Simulation summary

AlV4S8 (F-43m) by hybrid DFT (HSE06) → calculated least direct gap 1.39 eV
LiMnNp2O8 (Cmmm) by r2SCAN+U → calculated least direct gap 1.07 eV, calculated band gap with spin-orbit coupling 1.00 eV
PaPo3Rb2 (C2/m) by hybrid DFT (HSE06) → calculated least direct gap 2.47 eV
Ag2SSe3SnSr (P1) by r2SCAN+rVV10 → calculated least direct gap 0.66 eV, calculated band gap with spin-orbit coupling 0.25 eV